{"formula": "MgInGaSe4", "sg": "I-4, No. 82", "xc": "r2SCAN + SOC", "valence-band spin-orbit splitting ΔSO [eV]": 0.37, "valence-band spin splitting [meV]": 0.00, "conduction band spin-splitting energy [meV]": 0.00}